| Crystal | Symmetry | Theory | Magnetic moment [μB/formula unit] |
|---|---|---|---|
| CuMnO3 | P-1 | r2SCAN+U | 2.0 |